First-principles data

Task: estimate the r2SCAN+rVV10 result for Al3BC [P63/mmc, no. 194].
Answer: theoretical direct band gap 1.96 eV

Task: estimate the HSE06 result for TiGeTe2Se [Pnma, no. 62].
Answer: theoretical direct band gap 0.47 eV

Q: What does HSE06 give for BaB2C2 [I4/mcm, no. 140]?
A: The theoretical direct band gap is 0.88 eV.

Q: What does HSE06 give for BaMn2S3 [Cmcm, no. 63]?
A: The theoretical direct band gap is 2.77 eV.

Q: What does r2SCAN+D4 give for Bi4Al3I13 [Cm, no. 8]?
A: The theoretical direct band gap is 1.63 eV.

Task: estimate the GGA-PBE result for pyrargyrite Ag3SbS3.
Answer: theoretical direct band gap 1.53 eV

Task: estimate the HSE06 result for YbZrO3 [Pnma].
Answer: theoretical direct band gap 1.82 eV

Q: What does HSE06 give for K2P4O11 [C2, no. 5]?
A: The theoretical direct band gap is 7.14 eV.

Q: What does r²SCAN give for Ba2H3I [P-3m1, no. 164]?
A: The theoretical direct band gap is 3.13 eV.

Q: What does HSE06 give for ordered Sr0.5Ca0.5AgP [P-3m1, no. 164]?
A: The theoretical direct band gap is 0.96 eV.

Q: What does HSE06 give for Na2TlGaSe4 [I-4, no. 82]?
A: The theoretical direct band gap is 2.00 eV.

Q: What does HSE06 give for CsPb2InO6 [C2/m, no. 12]?
A: The theoretical direct band gap is 2.95 eV.